{"formula": "Al5P2AsSb2", "sg": "R3m", "xc": "DFT (PBEsol)", "lowest zone-center optical phonon frequency (negative if imaginary) [cm^-1]": 39.49}
{"formula": "CrVO4-type TiPO4", "sg": "Cmcm", "case": "at 600 K", "xc": "r²SCAN+U", "frequency at 50% cumulative lattice thermal conductivity [cm^-1]": 105, "frequency at 90% cumulative lattice thermal conductivity [cm^-1]": 260}
{"formula": "CaO₆TeZn₂", "sg": "R3", "xc": "GAM", "average electronic part of the relative permittivity": 3.865, "static refractive index n(0) averaged over directions": 1.966, "birefringence (n_e − n_o)": -0.034}
{"formula": "AgCaS₃Sc", "sg": "P2₁/m", "case": "Fe replacing Sc (Fe_{Sc})", "xc": "DD-RSH-CAM", "charge-state transition level (0/-1) referenced to the VBM [eV]": 0.31, "charge-state transition level (0/-1) under the CBM [eV]": 1.68}
{"formula": "AlFeSi₂", "sg": "Cmcm", "case": "+3% uniaxial strain parallel to [001]", "xc": "TPSS", "calculated band gap E_g [eV]": 0.00}
{"formula": "Fe₄Hf₅Nb", "sg": "P4/mmm", "xc": "r2SCAN meta-GGA", "remark": "metallic, and in good metals electrons carry most of the heat", "Pugh ratio (K/G)": 1.99, "speed of longitudinal sound waves [km s⁻¹]": 4.40, "speed of sound (transverse waves) [km s⁻¹]": 2.41, "Debye velocity [km s⁻¹]": 2.69, "Debye characteristic temperature [K]": 315, "κ_min [W/(m·K)]": 0.79}
{"formula": "monocalcium gallate (CaGa₂O₄)", "sg": "Ama2", "xc": "r2SCAN meta-GGA", "effective mass of electrons along the crystallographic c axis [m0]": 0.35, "electron effective mass along the b axis [m0]": 0.40, "electron effective mass along a [m0]": 0.42}
{"formula": "Cu₃F₇Zn", "sg": "R3m", "xc": "r²SCAN+U", "Zn quadrupolar coupling magnitude [MHz]": 22.4, "position of the highest-frequency peak in the zinc NQR spectrum [MHz]": 6.72}